Computed values

| Crystal | Symmetry | Case | Theory | Remark | Result | observed |
|---|---|---|---|---|---|---|
| NaCl-type CaSe | - | - | r2SCAN | - | theoretical bandgap energy 2.5 eV | band gap 3.85 eV (NaCl type, single crystal, 2 K, indirect, X conduction band to Gamma valence band) |
| K2Ni3Te4 | Fmmm | - | r2SCAN+rVV10 | - | low-frequency dielectric constant 13 | - |
| LuRh3B2 | P6/mmm | - | linear response in PBEsol | - | electron-phonon mass enhancement parameter λ 0.72 | - |
| Sr2TiMoO6 | I4/m | - | r2SCAN+U | - | mean atomic volume 12 Å3/atom | - |
| B1 AgCl | - | at p = 2 GPa | PBEsol | - | incompressibility 67 GPa | AgCl (Fm-3m) at ambient pressure: bulk modulus 44.1 GPa |
| MnFeScTe3 | P-6c2 | - | r2SCAN | - | theoretical density 6.14 g/cm3; decomposition energy ΔEd (compound minus competing phases) 200 meV per atom; cohesive energy of the solid 3.74 eV per atom; density of states at the Fermi level 0.28 per eV per atom | - |
| ordered Ga0.5Al0.5P | P3m1 | - | PBEsol on HSE06 bands + SOC | - | hole drift mobility μp (⊥ c, T = 300 K) 189.8 cm² V⁻¹ s⁻¹; hole mobility μh along [001] at room temperature 115.4 cm² V⁻¹ s⁻¹; hole mobility parallel to the applied stress at room temperature 115.4 cm² V⁻¹ s⁻¹; average μh normal to the stress axis at room temperature 189.8 cm² V⁻¹ s⁻¹ | - |
| ZrTe5 | Cmcm | - | r2SCAN+D4 | - | net spin moment 0.0 μB/atom | - |
| NaZnSb | P4/nmm | - | r2SCAN | - | theoretical density 4.80 g/cm3; decomposition energy ΔEd (compound minus competing phases) 9 meV per atom; cohesive energy of the solid 2.11 eV per atom | - |
| (110) AuInGa surface | F-43m | - | r2SCAN+rVV10 | - | specific surface energy 0.9 J m-2 | - |
| SrGaH5 | P4/nmm | - | r2SCAN+rVV10 | - | theoretical density 3.10 g/cm3; decomposition energy ΔEd (compound minus competing phases) 134 meV per atom; cohesive energy of the solid 2.58 eV per atom | - |
| Ga2As2Te5 | P-3m1 | - | r2SCAN | - | optical dielectric constant 25.01 | - |
| AgTiF6 | C2 | - | r2SCAN | - | theoretical density 3.93 g/cm3; cohesive energy of the solid 4.32 eV per atom | - |
| pyrite-type NiS2 | Pa-3 | - | r2SCAN | - | theoretical density 4.42 g/cm3; decomposition energy ΔEd (compound minus competing phases) -52 meV per atom; cohesive energy of the solid 3.95 eV per atom | density 4.45 g/cm³ (vaesite, calculated from X-ray cell) |
| Fe6O5Cl8 | C2/m | - | r2SCAN+U | - | maximum local moment m_max 3.89 μB; magnetic polarization J 0.00 T; energy change from FM to the most stable non-FM ordering -139.7 meV per magnetic atom | - |
| cubic ZrN | - | - | r2SCAN | without LO-TO splitting | highest phonon wavenumber at q = 0 (without LO–TO splitting) 488 cm-1 | - |
| CsMnCl4 | P21/c | - | r2SCAN+U fit to orders | - | width of the magnon spectrum from mapping the energies of magnetic orders onto a spin model 60 meV; θCW (fit to energies of magnetic configurations) 219 K; spin-wave speed c from a spin model fitted to the energies of magnetic orderings 3.3 km/s; T_N^MF (total-energy mapping) 239 K | - |
| ZrPdSi | F-43m | - | PBEsol | - | wavenumber of the lowest-lying optical phonon at the Brillouin zone centre (negative if imaginary) 228.3 cm-1; lattice thermal conductivity at room temperature, averaged over x, y and z 25.55 W m⁻¹ K⁻¹; direction-averaged lattice contribution to the thermal conductivity at room temperature with every element isotopically pure 26.77 W m⁻¹ K⁻¹ | - |
| NaScIn2Cl6 | Fm-3m | - | r2SCAN+rVV10 | - | m*_DOS,e 8.26 m_0; minimum directional electron effective mass 2.90 m_0; heaviest principal electron mass 2.90 m_0; energy of the next band above the CBM at the same k-point, relative to the CBM 0.25 eV; hole DOS mass 2.29 m_0; smallest principal effective mass of holes 1.00 m_0 | - |
| L11 PtCu | - | biaxially strained by +3% in the (0001) plane | MEAM (force field) | - | strain energy Es 20.72 meV per atom; average of the two in-plane principal stresses (tension taken as positive) 7.346 GPa | - |
| Ti2CSn MAX phase | P63/mmc | - | r2SCAN | - | mean atomic volume 15 Å3/atom | - |
| Sb2O3 | Ama2 | - | r2SCAN+rVV10 | - | net spin moment 0.0 μB/atom | - |
| fcc Ca | Fm-3m | biaxially strained by -3% in the (001) plane | r2SCAN | - | electron-phonon resistivity at 300 K 7 uOhm cm | unstrained Ca (fcc, Fm-3m): resistivity 3.43 μΩ cm (273 K) |
| BaGaRuO5 | C2/c | - | r2SCAN | - | mean atomic volume 14 Å3/atom | - |
| zinc-blende BP | F-43m | - | SevenNet-0 (machine-learned potential) | - | incompressibility 185 GPa | bulk modulus 169 GPa |
| ordered Sn0.5Si0.5O2 | I-4 | uniaxially strained by -3.6% along [001], zero transverse strain | HSE06@PBE | - | theoretical lowest direct band-gap energy E_dir 5.479 eV | - |
| B2 RuAl | Pm-3m | - | optB88-vdW | - | average DOS within approximately ±0.4 eV of the Fermi level 0.732 states/eV per atom | - |
| MgGeTe2 | R-3m | - | r2SCAN+rVV10 | - | net spin moment 0.0 μB/atom | - |
| Ni3Ti2S2 | R-3m | - | PBEsol | - | wavenumber of the lowest-lying optical phonon at the Brillouin zone centre (negative if imaginary) -100.2 cm-1 | - |
| GdSbBr6 | R3 | - | r2SCAN+rVV10 | the magnetic order is undecided | maximum local moment m_max 6.97 μB; magnetic polarization J 0.30 T; energy change from FM to the most stable non-FM ordering 0.0 meV per magnetic atom | - |
| Mn2VSe3 | P63/mcm | - | r2SCAN | - | theoretical density 5.68 g/cm3; decomposition energy ΔEd (compound minus competing phases) 18 meV per atom; cohesive energy of the solid 4.08 eV per atom | - |
| LiAgCdO2 | C2/m | - | r2SCAN+rVV10 | - | theoretical bandgap energy 1.1 eV | - |